DFT results

| Crystal | Space group | Method | Result |
|---|---|---|---|
| ilmenite-type ZnSiO3 | R-3 | rigid-ion Morse (force field) | volume of the conventional unit cell (hexagonal axes) 272.1 Å³; number of atoms in the cell 30; volume per atom 9.069 Å³ |
| T12-Si | - | r2SCANh | conventional cell volume (12 atoms) 249.1 Å³ |
| Cr2MoO9 | P-3m1 | PET-OMat-S (machine-learned potential) | cell volume 156.9 Å³; number of atoms in the cell 12 |
| HfTiS4 | P2_1 | PET-OMat-S (machine-learned potential) | volume of the unit cell 232.2 Å³; number of formula units Z 2 |
| Al3Nb3N8 | Pm | SevenNet-l3i5 (machine-learned potential) | unit cell volume (Z = 1) 191.7 Å³ |
| TiVS3Se | Pm | rVV10 | cell volume V 116.8 Å³; number of formula units Z 1 |
| Mg2ZnO3 | P-3m1 | revTPSS | unit-cell volume 57.31 Å³; number of formula units Z 1 |
| Mg6ZnS7 | R-3m | DFT-PBE | cell volume (hexagonal axes) 741.2 Å³; number of formula units Z 3 |
| HoNi3Be2 | P6/mmm | DFT-r2SCAN | cell volume (Z = 1) 72.00 Å³ |
| HfSnO4 | Cm | DFT-PBEsol | unit cell volume (Z = 4) 343.6 Å³; volume per atom 14.32 Å³ |
| Tl2ZrBr5I | I4mm | DFT-HSE06 | volume of the conventional unit cell 684.3 Å³; number of atoms in the cell 18 |
| LaCuGa2Al | I-4m2 | DFT-r2SCAN | unit cell volume 191.6 Å³; number of atoms in the cell 10 |
| ZnIn2SnN4 | I-4 | DFT-PBEsol | cell volume (Z = 2) 229.7 Å³ |
| Y2Sc3Se5 | R-3m | DFT-r2SCAN | conventional cell volume (hexagonal axes, Z = 3) 652.5 Å³; volume per atom 21.75 Å³ |
| SrCa5Te6 | C2/m | MACE-MPA-0 (machine-learned potential) | cell volume V 807.5 Å³; number of atoms in the cell 24 |
| La2Co4Sb3As | Amm2 | DFT-PBEsol | cell volume V 379.3 Å³; number of atoms in the cell 20 |
| PdNiGeSi | P2_1/m | DFT-PBEsol | volume of the unit cell 111.1 Å³; number of atoms in the cell 8 |
| Nb8Ge | Fmmm | r2SCAN+rVV10 | cell volume V (36 atoms) 631.7 Å³ |
| Mg4Pt2PdAg | R-3m | PET-OMat-S (machine-learned potential) | volume of the unit cell (hexagonal axes) 397.1 Å³; number of formula units Z 3 |
| Gd3Au5O12 | C2/c | DFT-r2SCAN | conventional cell volume 1073 Å³; number of atoms in the cell 80 |
| BaBe2P2 | I4/mmm | SCAN | unit cell volume 180.0 Å³; number of formula units Z 2 |
| LaAlNb2O8 | C2 | SevenNet-l3i5 (machine-learned potential) | unit cell volume (24 atoms) 287.3 Å³ |
| KTl3F4 | P4mm | vdW-DF-cx | volume of the unit cell 166.7 Å³; number of atoms in the cell 8; volume per atom 20.84 Å³ |
| Pd2B | C2/m | PET-OMat-S (machine-learned potential) | unit cell volume (12 atoms) 146.6 Å³; volume per atom 12.21 Å³ |
| MgBe2Zn2S5 | R3m | PBEsol+D3(BJ) | conventional cell volume (hexagonal axes, 30 atoms) 519.1 Å³; volume per atom 17.30 Å³ |
| Rb2NaVF6 | R-3m | r2SCAN+U | unit cell volume (hexagonal axes, 30 atoms) 451.8 Å³; volume per atom 15.06 Å³ |
| CaSc2O4 | Fd-3m | DFT-r2SCAN | unit-cell volume (56 atoms) 745.6 Å³ |
| TiNbCo2 | Pmm2 | SevenNet-0 (machine-learned potential) | volume of the unit cell 55.58 Å³; number of formula units Z 1 |
| In2Al5P3As4 | R3m | DFT-PBEsol | conventional cell volume (hexagonal axes) 975.7 Å³; number of atoms in the cell 42 |
| Li9NSe3 | Pm-3m | MACE-MPA-0+D3(BJ) (machine-learned potential) | cell volume (Z = 1) 170.3 Å³ |
| LiCu2F6 | P321 | DFT-r2SCAN | conventional cell volume (9 atoms) 92.98 Å³; volume per atom 10.33 Å³ |
| ZnWO4 | P2/c | r2SCAN+rVV10 | conventional cell volume 130.1 Å³; number of atoms in the cell 12 |